| crystal | space group | theory | result |
|---|---|---|---|
| hexagonal Mg3Ni2AuIn3 | P-62m, hexagonal | r2SCAN meta-GGA | principal component of the electric field gradient at the magnesium site -1.14 ×10²¹ V/m²; asymmetry parameter of the electric field gradient at Mg 0.39; Mg quadrupolar coupling constant C_Q (absolute value) 5.48 MHz; highest pure quadrupole resonance frequency of magnesium 1.60 MHz; principal component of the electric field gradient at the nickel site 1.67 ×10²¹ V/m²; asymmetry parameter of the electric field gradient at Ni 0.00 |
| orthorhombic ordered Ba0.5Sr0.5Ag5 | Pmmm, orthorhombic | r2SCAN meta-GGA | principal component of the electric field gradient at the barium site 8.37 ×10²¹ V/m²; asymmetry parameter of the electric field gradient at Ba 0.05; Ba quadrupolar coupling constant C_Q (absolute value) 47.8 MHz; highest pure quadrupole resonance frequency of barium 23.9 MHz; principal component of the electric field gradient at the strontium site 4.80 ×10²¹ V/m²; asymmetry parameter of the electric field gradient at Sr 0.00 |
| monoclinic sodium trithiocarbonate | C2/c, monoclinic | r2SCAN meta-GGA | principal component of the electric field gradient at the sodium site 0.49 ×10²¹ V/m²; asymmetry parameter of the electric field gradient at Na 0.83; Na quadrupolar coupling constant C_Q (absolute value) 1.23 MHz; highest pure quadrupole resonance frequency of sodium 0.682 MHz; principal component of the electric field gradient at the carbon site 3.37 ×10²¹ V/m²; asymmetry parameter of the electric field gradient at C 0.09 |
| orthorhombic ScAuGaAl | Pmmm, orthorhombic | r2SCAN meta-GGA | principal component of the electric field gradient at the scandium site 0.47 ×10²¹ V/m²; asymmetry parameter of the electric field gradient at Sc 0.74; Sc quadrupolar coupling constant C_Q (absolute value) 2.52 MHz; highest pure quadrupole resonance frequency of scandium 0.509 MHz; principal component of the electric field gradient at the gallium site 6.80 ×10²¹ V/m²; asymmetry parameter of the electric field gradient at Ga 0.93 |
| hexagonal K3Sr3GaSb4 | P63mc, hexagonal | r²SCAN+rVV10 | principal component of the electric field gradient at the potassium site -2.43 ×10²¹ V/m²; asymmetry parameter of the electric field gradient at K 0.85; K quadrupolar coupling constant C_Q (absolute value) 3.54 MHz; highest pure quadrupole resonance frequency of potassium 1.97 MHz; principal component of the electric field gradient at the strontium site -2.63 ×10²¹ V/m²; asymmetry parameter of the electric field gradient at Sr 0.85 |
| tetragonal ScZn12 | I4/mmm, tetragonal | r2SCAN meta-GGA | principal component of the electric field gradient at the scandium site 0.33 ×10²¹ V/m²; asymmetry parameter of the electric field gradient at Sc 0.00; Sc quadrupolar coupling constant C_Q (absolute value) 1.78 MHz; highest pure quadrupole resonance frequency of scandium 0.381 MHz |
| orthorhombic LaRu2SbN | Cmcm, orthorhombic | r2SCAN meta-GGA | principal component of the electric field gradient at the nitrogen site -3.21 ×10²¹ V/m²; asymmetry parameter of the electric field gradient at N 0.55; N quadrupolar coupling constant C_Q (absolute value) 1.58 MHz; highest pure quadrupole resonance frequency of nitrogen 1.41 MHz |
| rhombohedral plutonium monoselenide | R-3m, rhombohedral | r2SCAN meta-GGA | principal component of the electric field gradient at the selenium site 0.17 ×10²¹ V/m²; asymmetry parameter of the electric field gradient at Se 0.00 |
| Ba6AsSe2Cl3 | C2/m | r²SCAN+rVV10 | principal component of the electric field gradient at the arsenic site 2.21 ×10²¹ V/m²; asymmetry parameter of the electric field gradient at As 0.03; As quadrupolar coupling constant C_Q (absolute value) 16.6 MHz; highest pure quadrupole resonance frequency of arsenic 8.32 MHz; principal component of the electric field gradient at the selenium site 2.70 ×10²¹ V/m²; asymmetry parameter of the electric field gradient at Se 0.04 |
| tetragonal Zr2Ni3PtSi4 | P-4m2, tetragonal | r2SCAN meta-GGA | principal component of the electric field gradient at the zirconium site 2.30 ×10²¹ V/m²; asymmetry parameter of the electric field gradient at Zr 0.06; Zr quadrupolar coupling constant C_Q (absolute value) 9.80 MHz; highest pure quadrupole resonance frequency of zirconium 2.94 MHz |
| rhombohedral LaIBrF | R3m, rhombohedral | r²SCAN+rVV10 | principal component of the electric field gradient at the lanthanum site 12.4 ×10²¹ V/m²; asymmetry parameter of the electric field gradient at La 0.00; La quadrupolar coupling constant C_Q (absolute value) 61.8 MHz; highest pure quadrupole resonance frequency of lanthanum 13.2 MHz; principal component of the electric field gradient at the iodine site 7.09 ×10²¹ V/m²; asymmetry parameter of the electric field gradient at I 0.00 |
| EuSn2Br6 | R-3m | r²SCAN+rVV10 | principal component of the electric field gradient at the europium site 3.67 ×10²¹ V/m²; asymmetry parameter of the electric field gradient at Eu 0.00; Eu quadrupolar coupling constant C_Q (absolute value) 80.2 MHz; highest pure quadrupole resonance frequency of europium 24.1 MHz; principal component of the electric field gradient at the tin site 1.82 ×10²¹ V/m²; asymmetry parameter of the electric field gradient at Sn 0.00 |